Computed values

SevenNet-0 (machine-learned potential) predicts that WPdNi2Ge2 [P4mm] has a cell volume V (Z = 1) of 83.23 Å³ and a volume per atom of 13.87 Å³.